Computed values

r2SCAN run on W3VSi2C6 (P3m1, trigonal) finished: unit-cell volume (12 atoms) = 141.0 Å³
r2SCAN+rVV10 run on Cr2Sn3O8(P2O7)2 (P-1, triclinic) finished: unit cell volume (31 atoms) = 415.4 Å³
PBE+D3(BJ) run on Bi4Sb4Te5Se7 (P2/m, monoclinic) finished: unit cell volume = 586.5 Å³, number of formula units Z = 1
r2SCAN run on β′-Ni2TiAl finished: cell volume = 199.9 Å³, number of formula units Z = 4